DFT results

Li3Si (P63/mmc) by PBE -> magnetic moment 0.00 μB per atom
monoclinic perovskite bismuth manganese trioxide (C2/c) by PBE -> magnetic moment 0.80 μB per atom; vs experiment: saturation moment per atom = 0.72 μB (monoclinic perovskite)
chalcopyrite copper gallium ditelluride by r²SCAN+rVV10 -> magnetic moment 0.00 μB per atom
Ni(OH)3 (nickel trihydroxide) (P1) by r²SCAN+U+rVV10 -> magnetic moment 0.14 μB per atom
LiMn2N2 (R-3m) by r2SCAN -> magnetic moment 1.02 μB per atom
ThIrSi3 (I4mm) by r2SCAN -> magnetic moment 0.00 μB per atom
LiYPtSn (F-43m) by PBEsol -> magnetic moment 0.00 μB per atom
PbCl4 (plumbic chloride) (C2/c) by PBE -> magnetic moment 0.00 μB per atom
NaGa2F7 (Imma) by r2SCAN -> magnetic moment 0.00 μB per atom
FeF2 (ferrous fluoride) (Pbca) by r2SCAN -> magnetic moment 0.00 μB per atom; vs experiment: FeF2 (amorphous): saturation moment per atom = 1.3 μB (film, approximate; saturated at high field, below 21 K, magnetization)
NaAlSi (F-43m) by r2SCAN -> magnetic moment 0.00 μB per atom
Ba2ZnMoO6 (Fm-3m) by r²SCANh -> magnetic moment 0.00 μB per atom
EuBi2Ta2O9 (Aea2) by PBE+U -> magnetic moment 0.50 μB per atom
Mn3CoGe4 (R3) by r2SCAN -> magnetic moment 1.05 μB per atom
NaAlTe2 (Pna21) by r²SCAN+rVV10 -> magnetic moment 0.00 μB per atom
AcAsS (P21/m) by r²SCAN+D4 -> magnetic moment 0.00 μB per atom